Crystal & Symmetry & Case & Theory & Remark & Result \\
\hline
TiFeAl & P$\bar{3}$m1 & - & r²SCAN+DMFT at 600 K with a fixed double counting & - & magnetic ions' share of the states at the poorer edge of the gap by DMFT, taken as 0 if there is no gap or a wide band sets it 0.00 % \\
ZrTi$_3$N$_4$ & Cmmm & - & r²SCAN+DMFT at 600 K with a fixed double counting & - & magnetic ions' share of the states at the poorer edge of the gap by DMFT, taken as 0 if there is no gap or a wide band sets it 0.00 % \\
LuMgCo2 & Pmma & double counting: fixed, bands: pbesol, kelvin: 600 & PBEsol+DMFT at 600 K with a fixed double counting & - & magnetic ions' share of the states at the poorer edge of the gap by DMFT, taken as 0 if there is no gap or a wide band sets it 0.00 % \\
MnFeGa & Pnma & double counting: fixed, kelvin: 600 & r²SCAN+DMFT at 600 K with a fixed double counting & - & magnetic ions' share of the states at the poorer edge of the gap by DMFT, taken as 0 if there is no gap or a wide band sets it 0.00 % \\
Co$_4$Ni$_4$Pd & I4/mmm & j: 0.44, double counting: fixed, bands: r2scan, kelvin: 300 & r²SCAN+DMFT at 300 K with J = 0.44 eV and a fixed double counting & - & magnetic ions' share of the states at the poorer edge of the gap by DMFT, taken as 0 if there is no gap or a wide band sets it 0.00 % \\
orthorhombic MnCoSi & Pnma & - & PBEsol+DMFT at 600 K with a fixed double counting & - & magnetic ions' share of the states at the poorer edge of the gap by DMFT, taken as 0 if there is no gap or a wide band sets it 0.00 % \\
Mn$_2$Be$_3$B$_2$ & C2/m & - & PBEsol+DMFT at 600 K with a fixed double counting & - & magnetic ions' share of the states at the poorer edge of the gap by DMFT, taken as 0 if there is no gap or a wide band sets it 0.00 % \\
NaV$_2$O$_5$ & Pmmn & - & PBEsol+DMFT at 600 K & - & magnetic ions' share of the states at the poorer edge of the gap by DMFT, taken as 0 if there is no gap or a wide band sets it 0.00 % \\
SmTiGe & I4/mmm & - & r²SCAN+DMFT at 600 K with a fixed double counting & 4f levels left out & magnetic ions' share of the states at the poorer edge of the gap by DMFT, taken as 0 if there is no gap or a wide band sets it 0.00 % \\
V$_4$MnFe$_2$ & C2/m & double counting: fixed, bands: r2scan, kelvin: 600 & r²SCAN+DMFT at 600 K with a fixed double counting & - & magnetic ions' share of the states at the poorer edge of the gap by DMFT, taken as 0 if there is no gap or a wide band sets it 0.00 % \\
LuMnSi & Pnma & - & PBEsol+DMFT at 600 K with a fixed double counting & - & magnetic ions' share of the states at the poorer edge of the gap by DMFT, taken as 0 if there is no gap or a wide band sets it 0.00 % \\
NbMn$_4$Al$_8$ & I4/mmm & double counting: fixed, bands: pbesol, kelvin: 600 & PBEsol+DMFT at 600 K with a fixed double counting & - & magnetic ions' share of the states at the poorer edge of the gap by DMFT, taken as 0 if there is no gap or a wide band sets it 0.00 % \\
Fe$_3$Co$_4$Ga & P4/mmm & - & PBEsol+DMFT at 600 K with a fixed double counting & - & magnetic ions' share of the states at the poorer edge of the gap by DMFT, taken as 0 if there is no gap or a wide band sets it 0.00 %; mean lasting moment of the Fe atoms by DMFT 2.48 μB \\
CoGeS$_3$ & Cc & double counting: following, bands: pbesol, kelvin: 600 & PBEsol+DMFT at 600 K & - & magnetic ions' share of the states at the poorer edge of the gap by DMFT, taken as 0 if there is no gap or a wide band sets it 37 % \\
Nb$_3$Mn$_2$FeSi$_3$ & Amm2 & double counting: fixed, bands: r2scan, kelvin: 600 & r²SCAN+DMFT at 600 K with a fixed double counting & - & magnetic ions' share of the states at the poorer edge of the gap by DMFT, taken as 0 if there is no gap or a wide band sets it 0.00 % \\
Sr$_3$Ni$_7$N$_4$ & Immm & j: 0.0, double counting: fixed, bands: pbesol, kelvin: 600 & PBEsol+DMFT at 600 K with J = 0 eV and a fixed double counting & - & magnetic ions' share of the states at the poorer edge of the gap by DMFT, taken as 0 if there is no gap or a wide band sets it 0.00 % \\